{"formula": "LaNi4B4", "sg": "P4_2/n, no. 86", "xc": "r2SCAN", "total spin moment per formula unit [μB]": 0.00}